Sr$_2$La$_2$MgMnO$_8$ (Pmm2) by DFT-HSE06 → maximum absolute site-projected moment within Mn spheres 2.57 Bohr magnetons
SrMgAu (Pnma), (010) surface, 6.7 Å film by DFT-PBEsol → surface energy per unit area 0.8 J/m2
CdHg$_2$Zn$_2$Se$_5$ (R3m) by DFT-PBEsol → lowest q = 0 optical phonon frequency ν$_{opt}$ (minus sign if imaginary) 18.85 cm-1
Mg$_2$BeS$_3$ (Cc), shear strain of +1.5% between the [010] and [001] directions by r2SCAN+D3(BJ) → calculated direct gap E$_g$,dir 4.047 eV
Ce3Sb2N2 (C2/m) by DFT-r2SCAN → E above hull 38 meV per atom, crystal binding energy relative to isolated atoms 5.23 eV/atom, crystal density 7.06 g/cc, E$_{form}$ (SOC) -1.446 eV/atom
V$_5$Si$_2$P$_2$ (Cmce) by DFT-PBEsol → cell volume per atom 13 A^3/atom
(101)-oriented Ag$_2$Ge$_2$Sb$_2$Se$_5$S surface (Pc) by DFT-r2SCAN → surface energy per unit area 0.3 J/m2
TaW$_3$CN$_3$ (Pmm2) by r2SCAN-L → formation energy per atom -0.5 eV/atom